With vdW-DF, we obtain for Ti2CuAl (#123) a density of states N(E) averaged over approximately E_F ± 0.2 eV of 0.977 states/eV per atom. Calculations on ε-Ti2N (P42/mnm) with DFT-PBE yield a density of states N(E) averaged over approximately E_F ± 0.2 eV of 0.479 states/eV per atom.